First-principles data

## HfTi$_4$Fe$_5$ (P4/mmm)
DFT-r2SCAN results
unscreened Drude plasma frequency ħω_p: 3.38 eV
lowest bare plasma energy over all polarisations: 3.25 eV
lowest plasmon energy: 10.39 eV
total solar absorptance of an opaque surface: 45 %
luminous transmittance of a 10 nm thick film: 12 %
spectral width of the hyperbolic regime: 0.00 eV

## LaSnGe$_2$ (P4/mmm)
DFT-r2SCAN results
unscreened Drude plasma frequency ħω_p: 7.02 eV
lowest bare plasma energy over all polarisations: 6.49 eV
lowest plasmon energy: 14.53 eV
−ε$_1$/ε$_2$ at 633 nm: 0.81
total solar absorptance of an opaque surface: 24 %
luminous transmittance of a 10 nm thick film: 20 %

## In$_{15}$GaSn$_4$ (P4/mmm)
DFT-r2SCAN results
unscreened Drude plasma frequency ħω_p: 8.64 eV
lowest bare plasma energy over all polarisations: 8.30 eV
lowest plasmon energy: 11.55 eV
−ε$_1$/ε$_2$ at 633 nm: 2.1
total solar absorptance of an opaque surface: 11 %
luminous transmittance of a 10 nm thick film: 13 %

## ScHfZn$_4$ (F$\bar{4}$3m)
DFT-r2SCAN results
unscreened Drude plasma frequency ħω_p: 4.23 eV
lowest plasmon energy: 14.27 eV
−ε$_1$/ε$_2$ at 633 nm: 0.61
total solar absorptance of an opaque surface: 37 %
luminous transmittance of a 10 nm thick film: 34 %
absorptive part ε$_2$ of the interband dielectric function averaged from 800 to 2500 nm: 46

## YHfCu$_2$Ga$_2$ (P$\bar{6}$m2)
DFT-r2SCAN results
unscreened Drude plasma frequency ħω_p: 3.53 eV
lowest bare plasma energy over all polarisations: 2.69 eV
lowest plasmon energy: 13.86 eV
−ε$_1$/ε$_2$ at 633 nm: 0.11
total solar absorptance of an opaque surface: 46 %
luminous transmittance of a 10 nm thick film: 34 %

## CaRuB$_4$ (Cmmm)
DFT-r2SCAN results
unscreened Drude plasma frequency ħω_p: 3.16 eV
lowest bare plasma energy over all polarisations: 2.21 eV
lowest plasmon energy: 19.28 eV
total solar absorptance of an opaque surface: 55 %
luminous transmittance of a 10 nm thick film: 31 %
spectral width of the hyperbolic regime: 0.00 eV

## Sr2Ga5Al3 (P-4m2)
DFT-r2SCAN results
unscreened Drude plasma frequency ħω_p: 4.47 eV
lowest bare plasma energy over all polarisations: 2.17 eV
lowest plasmon energy: 12.90 eV
total solar absorptance of an opaque surface: 39 %
luminous transmittance of a 10 nm thick film: 14 %
spectral width of the hyperbolic regime: 0.21 eV

## Th$_2$CuAuAl$_6$ (P4mm)
DFT-r2SCAN results
unscreened Drude plasma frequency ħω_p: 2.91 eV
lowest bare plasma energy over all polarisations: 2.69 eV
lowest plasmon energy: 14.49 eV
−ε$_1$/ε$_2$ at 633 nm: 0.09
total solar absorptance of an opaque surface: 38 %
luminous transmittance of a 10 nm thick film: 20 %

## Ba$_2$Au$_2$P (C2/m)
r2SCAN+rVV10 results
unscreened Drude plasma frequency ħω_p: 1.98 eV
lowest bare plasma energy over all polarisations: 1.18 eV
lowest plasmon energy: 10.07 eV
total solar absorptance of an opaque surface: 61 %
luminous transmittance of a 10 nm thick film: 38 %
spectral width of the hyperbolic regime: 0.00 eV

## Sc2ZrB6 (P6/mmm)
DFT-r2SCAN results
unscreened Drude plasma frequency ħω_p: 4.93 eV
lowest bare plasma energy over all polarisations: 4.30 eV
lowest plasmon energy: 1.51 eV
width Δ(ħω) of the transparency band above the plasmon: 0.00 eV
total solar absorptance of an opaque surface: 48 %
luminous transmittance of a 10 nm thick film: 34 %

## Ba$_2$MgZn$_4$Ge$_3$ (P$\bar{4}$m2)
DFT-r2SCAN results
unscreened Drude plasma frequency ħω_p: 3.29 eV
lowest bare plasma energy over all polarisations: 1.94 eV
lowest plasmon energy: 12.05 eV
total solar absorptance of an opaque surface: 47 %
luminous transmittance of a 10 nm thick film: 22 %
spectral width of the hyperbolic regime: 0.00 eV

## V5Mo4Rh (P4/mmm)
DFT-r2SCAN results
unscreened Drude plasma frequency ħω_p: 4.44 eV
lowest bare plasma energy over all polarisations: 3.44 eV
lowest plasmon energy: 11.16 eV
−ε$_1$/ε$_2$ at 633 nm: 0.23
total solar absorptance of an opaque surface: 33 %
luminous transmittance of a 10 nm thick film: 16 %